Calculated properties

N7 Na1 Si5 (P63mc) / r²SCAN / net spin moment 0.00 μB/atom
PdPt3Ag2 (P-3m1) / r²SCAN / net spin moment 0.10 μB/atom